Computed values

Sc3MoN5 (P1) / r²SCAN / volume per atom 12.3 Å³/atom